Simulation summary

Crystal & Space group & Case & Method & Remark & Result \\
\hline
In(001) (I4/mmm) on top of TaP(001) (I4_1md) & - & - & r2SCAN+rVV10 & - & shortest interfacial contact distance 2.98 Å; ΔΦ (In relative to TaP) -0.543 eV \\
tetragonal La2Au3Ga4Al & P-4m2, No. 115 & - & DFT-r2SCAN & - & ν 0.33; mass per unit volume 9.46 g cm⁻³; bulk modulus B 98.1 GPa \\
orthorhombic palladium(II) bromide (PdBr2) & Pnnm, No. 58 & temperature: 600, bands: hse06, carriers: electrons, doping: 19 & perturbation theory (r2SCAN) & - & optical dielectric constant (AMSET input) 5.4 \\
orthorhombic CsTaB2O6 & Pmn2_1, No. 31 & Ce_{Ta} & DFT-HSE06 & - & transition level (-/+) above Ev 1.30 eV; transition level (-/+) below Ec 3.63 eV; double acceptor level (2-/-) above Ev 4.16 eV; double acceptor level (2-/-) below Ec 0.77 eV \\
NbN(10-10) (P-6m2) on top of WB(112) (I4_1/amd) & - & - & r2SCAN+rVV10 & - & work of separation W_sep 2.14 J/m2; shortest interfacial contact distance 1.55 Å; ΔΦ (NbN relative to WB) 0.746 eV \\
Ga2O3(01-12) (R-3c)/InNbO4(010) (P2/c) heterostructure & - & - & r2SCAN+rVV10 with HSE06 band edges & - & valence band discontinuity ΔEv (positive if higher in Ga2O3) 0.65 eV; conduction band discontinuity ΔEc (positive if higher in Ga2O3) 0.42 eV \\
triclinic C16H8F6O6S2 & P-1, No. 2 & - & r2SCAN+rVV10 & - & enthalpy of formation -0.59 eV atom⁻¹ \\
orthorhombic HfZn2Al3 & Cmmm, No. 65 & - & DFT-r2SCAN & - & Hf 5d partial density of states at the Fermi level per eV per Hf atom 0.62; Zn 3d partial density of states at the Fermi level per eV per Zn atom 0.012; Al 3p partial density of states at the Fermi level per eV per Al atom 0.18 \\
cubic ordered Mg0.75Zn0.25Te & P-43m, No. 215 & Te_{Zn} & r2SCAN+rVV10 with HSE06 band edges & - & double donor level (+/2+) above Ev 0.34 eV; double donor level (+/2+) below Ec 2.48 eV; donor level (0/+) above Ev 0.75 eV; donor level (0/+) below Ec 2.07 eV; acceptor level (-/0) above Ev 1.83 eV; acceptor level (-/0) below Ec 1.00 eV \\
delafossite silver aluminate & R-3m, No. 166 & Ti_{Al} & r2SCAN with HSE06 band edges & further charges may be stable & emission linewidth at 300 K for hole capture by the 0 charge state 0.43 eV \\
hexagonal ZrC2 & P6/mmm, No. 191 & - & DFT (LDA) & - & enthalpy of formation 0.67 eV atom⁻¹ \\
orthorhombic TiMoGe & Pnma, No. 62 & - & DFT-r2SCAN & - & mean Bader effective charge QB of Ti 1.30 e; mean Bader effective charge QB of Mo -0.09 e; mean Bader effective charge QB of Ge -1.21 e \\
tetragonal ordered TiMnFeGe0.5Si0.5 & P-4m2, No. 115 & - & DFT-r2SCAN & - & bulk modulus K 127 GPa \\
monoclinic ordered In3AsSe0.5S1.5 & C2, No. 5 & - & DFT-r2SCAN & - & volume per atom 22.9 Å^3/atom \\
Be2In2Al2SeS7 & P1 & bands: hse06, direction: fastest, kelvin: 300, field: 100, length: 50 & ensemble Monte Carlo (on r2SCAN's valleys corrected by HSE06) & - & μe along the field (Monte Carlo) 230 cm²/Vs \\
Er3CuSnS7 & P63 & Er on Sn's site, in the growth that favours it most & r2SCAN with HSE06 band edges & further charges may be stable & E_form at the VBM (q = 0) 2.12 eV; E_form at the VBM (q = -1) 2.54 eV \\
tetragonal Sr2RhAu3Ga4 & P-4m2, No. 115 & - & DFT-r2SCAN & - & 4d orbital population per Rh atom (occupied states) 8.5; EF-referenced center of mass of the occupied Rh 4d partial DOS -2.24 eV; 5d orbital population per Au atom (occupied states) 9.6; EF-referenced center of mass of the occupied Au 5d partial DOS -5.23 eV; 4s orbital population per Ga atom (occupied states) 1.4; EF-referenced center of mass of the occupied Ga 4s partial DOS -6.43 eV \\
glassy hafnium lanthanum oxynitride (Hf0.83La0.17O1.144N0.514) & - & - & r2SCAN with HSE06's shift & a learned potential made the glass & calculated Tauc band gap 3.386 eV; index of refraction (n) for 633 nm light 2.319 \\
orthorhombic Ca3As4 & Fdd2, No. 43 & for T = 300 K & r2SCAN+rVV10 & - & median mean free path Λ of thermal energy carriers 37 nm; median velocity of the phonons responsible for heat conduction 2.4 km/s; median relaxation time τ of the heat carriers 14 ps \\
tetragonal Ca3Au2Ga & P4/mmm, No. 123 & - & DFT-r2SCAN & - & enthalpy of formation -0.70 eV atom⁻¹ \\
tetragonal Co4Rh5Zn & P4/mmm, No. 123 & - & DFT-r2SCAN & - & reflectivity R(λ = 589 nm) 67.29 %; optical constant n at 589 nm 2.718; absorption index k at 589 nm 4.406; optical constant n at 193 nm 1.138; absorption index k at 193 nm 1.773 \\
tetragonal Sn5AsTe4 & I4/mmm, No. 139 & - & r2SCAN+rVV10 & - & product of resistivity and electron mean free path along the least favourable axis 44.2 ×10⁻¹⁶ Ω m² \\
orthorhombic La2Mg3Sn4 & Cmce, No. 64 & - & DFT-r2SCAN & - & bandgap calculated with spin–orbit coupling (SOC) 0.00 eV \\
trigonal BaPdMoO6 & P312, No. 149 & - & DFT-r2SCAN & - & Ba-projected mean phonon frequency 87 cm^-1; Pd-projected mean phonon frequency 250 cm^-1; Mo-projected mean phonon frequency 238 cm^-1; O-projected mean phonon frequency 429 cm^-1 \\
NaCuTa2O6 & P42/nmc & (110) surface & DFT-r2SCAN & - & surface energy σ 1.33 J/m2 \\
cubic Rb2PbMgF6 & Fm-3m, No. 225 & - & DFT-HSE06 & - & calculated minimum direct energy gap 6.74 eV; bandgap calculated with spin–orbit coupling (SOC) 5.83 eV; calculated smallest direct gap including spin–orbit coupling (SOC) 6.11 eV \\
rhombohedral Al2(CN2)3 & R-3c, No. 167 & O_{N} & r2SCAN with HSE06 band edges & further charges may be stable & number of singly occupied orbitals in the +1 charge state 0.00; number of singly occupied orbitals in the 0 charge state 1; number of singly occupied orbitals in the -1 charge state 0.00 \\
SiGe(110) (F-43m)/InGaP2(100) (P-4m2) [zincblende (110)] heterostructure, coincidence cell 3 & - & - & r2SCAN+rVV10 with HSE06 band edges & this method missed its lab check & valence band discontinuity ΔEv (positive if higher in SiGe) 0.59 eV; conduction band discontinuity ΔEc (positive if higher in SiGe) -0.19 eV \\
tetragonal antimony oxysulfide (Sb2OS2) & P4/nmm, No. 129 & - & DFT-HSE06 & - & calculated minimum direct energy gap 0.47 eV \\
IrIn & Pm-3m & (210) surface & DFT-r2SCAN & - & surface energy σ 1.38 J/m2 \\
YZr2N3 & I4/mmm & (110) surface & DFT-r2SCAN & - & surface energy σ 1.34 J/m2 \\
orthorhombic vanadium dioxyfluoride (VO2F) & Pnma, No. 62 & - & r2SCAN+rVV10 & - & formation energy relative to the convex hull 8 meV per atom; cohesive energy (E_coh) 5.54 eV atom⁻¹; mass per unit volume 3.60 g cm⁻³ \\